DFT results

PBEsol run on Cu5Ge (Cmmm) finished: unit cell volume = 142.7 Å³, number of atoms in the cell = 12
r2SCAN+U run on KCrF2 (I4/mcm) finished: unit cell volume (16 atoms) = 271.7 Å³, volume per atom = 16.98 Å³
AM05 run on CuGaBTe4 (I-4) finished: unit cell volume = 363.1 Å³, number of atoms in the cell = 14
r2SCAN run on VNbO5 (C2/m) finished: unit cell volume = 361.1 Å³, number of atoms in the cell = 28
PET-MAD-S 1.6 (machine-learned potential) run on TaMo5N6 (C2/m) finished: conventional cell volume = 243.3 Å³, number of atoms in the cell = 24
PBEsol run on Lu3Se2S2 (P-1) finished: cell volume V = 158.8 Å³, number of formula units Z = 1
PET-OMat-S (machine-learned potential) run on Cs4Ca2Te3S (Cm) finished: unit-cell volume = 966.7 Å³, number of formula units Z = 2, volume per atom = 48.34 Å³
MEAM (force field) run on V8Ni (I4/mmm) finished: volume of the unit cell (18 atoms) = 239.1 Å³
vdW-DF-cx run on ScTe5 (Cmcm) finished: volume of the conventional unit cell (Z = 4) = 772.6 Å³
r2SCAN run on BaLaCoSe4 (I4mm) finished: unit cell volume = 363.2 Å³, number of formula units Z = 2, volume per atom = 25.94 Å³
r2SCAN+U run on LaCoO3 (C2/c) finished: volume of the unit cell = 237.4 Å³, number of atoms in the cell = 20
r2SCAN run on Gd2Pd2Tl (P4/mbm) finished: unit cell volume = 226.4 Å³, number of formula units Z = 2, volume per atom = 22.64 Å³
PBEsol run on PtPb2 (Fm-3m) finished: volume of the conventional unit cell (12 atoms) = 301.8 Å³
r2SCAN+D4 run on BiSb (Pnma) finished: cell volume V (Z = 4) = 267.0 Å³
LDA run on CuSnO2 (P4mm) (remark: doubtful: it relaxed to a cell whose proportions differ from the given one's by over 8%) finished: unit cell volume = 54.29 Å³, number of atoms in the cell = 4, volume per atom = 13.57 Å³
r2SCANh run on LiBiHgAl2Te3 (Pmm2) finished: unit cell volume (8 atoms) = 253.8 Å³